Simulation summary

* Sn2NpNa3Te6 in C2/m: r2SCAN+rVV10 principal EFG component Vzz at the Sn site -0.79 ×10²¹ V/m², asymmetry parameter of the electric field gradient at Sn 0.24
* V3Sc2Na3O12 in Ia-3d: r2SCAN principal EFG component Vzz at the O site 2.60 ×10²¹ V/m², asymmetry parameter of the electric field gradient at O 0.40, magnitude of the O quadrupole coupling constant 1.61 MHz, highest ν_NQR(O) 0.468 MHz
* Fe3Co in P-1: r2SCAN principal EFG component Vzz at the Co site 1.05 ×10²¹ V/m², asymmetry parameter of the electric field gradient at Co 0.63, magnitude of the Co quadrupole coupling constant 10.7 MHz, highest ν_NQR(Co) 2.19 MHz
* PuLaBaO6 in P-31c: r2SCAN+U principal EFG component Vzz at the Ba site 3.97 ×10²¹ V/m², asymmetry parameter of the electric field gradient at Ba 0.00, magnitude of the Ba quadrupole coupling constant 22.6 MHz, highest ν_NQR(Ba) 11.3 MHz, principal EFG component Vzz at the La site 19.2 ×10²¹ V/m², asymmetry parameter of the electric field gradient at La 0.00
* TaBS in P-3m1: r2SCAN+rVV10 principal EFG component Vzz at the Ta site -10.5 ×10²¹ V/m², asymmetry parameter of the electric field gradient at Ta 0.00, magnitude of the Ta quadrupole coupling constant 806 MHz, highest ν_NQR(Ta) 173 MHz, principal EFG component Vzz at the B site -0.39 ×10²¹ V/m², asymmetry parameter of the electric field gradient at B 0.00
* IrRhCa in Imma: r2SCAN principal EFG component Vzz at the Ca site -0.32 ×10²¹ V/m², asymmetry parameter of the electric field gradient at Ca 0.02, magnitude of the Ca quadrupole coupling constant 0.314 MHz, highest ν_NQR(Ca) 0.067 MHz
* Sn5Cu2Ca5 in Immm: r2SCAN principal EFG component Vzz at the Cu site -1.27 ×10²¹ V/m², asymmetry parameter of the electric field gradient at Cu 0.14, magnitude of the Cu quadrupole coupling constant 6.73 MHz, highest ν_NQR(Cu) 3.38 MHz
* κ-FeMo4Hf9: r2SCAN principal EFG component Vzz at the Fe site 6.13 ×10²¹ V/m², asymmetry parameter of the electric field gradient at Fe 0.00
* Sc4Ni3Ga16 in P4/mmm: r2SCAN principal EFG component Vzz at the Sc site 1.39 ×10²¹ V/m², asymmetry parameter of the electric field gradient at Sc 0.46, magnitude of the Sc quadrupole coupling constant 7.38 MHz, highest ν_NQR(Sc) 1.55 MHz
* UCrKO6 in P2_1/c: r2SCAN+U principal EFG component Vzz at the K site -1.77 ×10²¹ V/m², asymmetry parameter of the electric field gradient at K 0.30, magnitude of the K quadrupole coupling constant 2.58 MHz, highest ν_NQR(K) 1.31 MHz, principal EFG component Vzz at the Cr site 10.5 ×10²¹ V/m², asymmetry parameter of the electric field gradient at Cr 0.09
* Sn3Ag4Te8 in R-3m: r2SCAN+rVV10 principal EFG component Vzz at the Sn site 2.77 ×10²¹ V/m², asymmetry parameter of the electric field gradient at Sn 0.46
* Mn2Sb3Te in Pm: r2SCAN principal EFG component Vzz at the Te site 25.9 ×10²¹ V/m², asymmetry parameter of the electric field gradient at Te 0.32